{"compound": "KBaBi4", "space_group": "F-43m", "method": "r²SCAN", "unit cell volume (24 atoms) [Å³]": 870.7}
{"compound": "HfCrN2", "space_group": "P-3m1", "method": "PBEsol", "unit cell volume [Å³]": 41.31, "number of atoms in the cell": 4, "volume per atom [Å³]": 10.33}
{"compound": "K2Pb2Se3", "space_group": "No. 199", "method": "r2SCAN+rVV10", "volume of the unit cell (Z = 4) [Å³]": 839.7}
{"compound": "CaPb2I6", "space_group": "No. 119", "method": "rev-vdW-DF2", "conventional cell volume [Å³]": 854.5, "number of atoms in the cell": 18, "volume per atom [Å³]": 47.47}
{"compound": "Hf4Zr4C4N", "space_group": "C2/m", "method": "HISS", "unit cell volume (Z = 2) [Å³]": 396.5}
{"compound": "BiSb3Se3Te3", "space_group": "No. 8", "method": "PBE+D3(BJ)", "unit cell volume [Å³]": 587.9, "number of formula units Z": 2}
{"compound": "Nb6Ga2C", "space_group": "No. 139", "method": "r²SCAN", "unit cell volume (Z = 2) [Å³]": 293.1}
{"compound": "MgCd4Se2Te3", "space_group": "No. 119", "method": "MS-B86bl", "unit cell volume [Å³]": 649.2, "number of atoms in the cell": 20}